{"formula": "GeO2", "sg": "Ima2", "xc": "r2SCAN", "bulk over shear modulus": 1.82, "longitudinal sound speed [km/s]": 4.05, "transverse sound speed [km/s]": 2.28, "mean sound speed [km/s]": 2.54, "Debye temperature [K]": 282, "minimum lattice thermal conductivity [W/(m K)]": 0.67, "experiment": "GeO2 (amorphous): longitudinal speed of sound 3510 m/s, transverse speed of sound 2.21 km/s (290 K), Debye temperature 307 K (from elastic constants, sound velocities)"}
{"formula": "U2S3I2", "sg": "C2/m, #12", "xc": "r2SCAN+rVV10", "mean electron effective mass [electron masses]": 4.40}
{"formula": "Ti2CO", "sg": "I41/amd, #141", "xc": "r2SCAN", "absorption of a small sphere in water (400 to 700 nm) [μm²/μm³]": 32, "absorption of a small sphere in water (700 to 1350 nm) [μm²/μm³]": 5.3}
{"formula": "Ni2Ag3", "sg": "R-3m, #166", "xc": "r2SCAN", "lowest optical phonon at the zone centre (negative if imaginary) [cm⁻¹]": 50.00}